DFT results

- tetragonal Ba3YIn2O4 (barium yttrium indium oxide) [P-42m]: PBEsol total magnetic moment 0.00 μB/formula unit
- BaAg2As2 [I4/mmm]: PBEsol total magnetic moment per formula unit 0.00 μB